Crystal & Symmetry & System & Theory & Result \\
\hline
tetragonal magnesium imide & P4/nmm, tetragonal & temperature: 300, carriers: electrons, doping: 19 & r2SCAN & second-best-axis μ$_n$ at 300 K computed with AMSET 428 cm² V⁻¹ s⁻¹; fraction of electron scattering due to polar phonons in the pure crystal at 300 K 87 %; Fröhlich scattering rate for electrons in the pristine material at 300 K 12.7 per ps; μ$_e$ (n = 10¹⁹ cm⁻³, 300 K, AMSET) 110 cm² V⁻¹ s⁻¹; σ (AMSET, n$_e$ = 10¹⁹ cm⁻³, T = 300 K) 176 S/cm; zT_max (n-type, 300 K, assumed κ$_{lat}$) 0.11 \\
trigonal AgCd$_3$LuSe$_5$ & P3m1, trigonal & temperature: 300, bands: hse06, carriers: electrons, doping: 19 & AMSET (r²SCAN's bands fitted to HSE06's, with spin-orbit coupling) & second-best-axis μ$_n$ at 300 K computed with AMSET 222 cm² V⁻¹ s⁻¹; fraction of electron scattering due to polar phonons in the pure crystal at 300 K 96 %; Fröhlich scattering rate for electrons in the pristine material at 300 K 50.9 per ps; σ (AMSET, n$_e$ = 10¹⁹ cm⁻³, T = 300 K) 549 S/cm; AMSET-predicted Seebeck coefficient α at 300 K for 10¹⁹ cm⁻³ electron doping -98 uV/K \\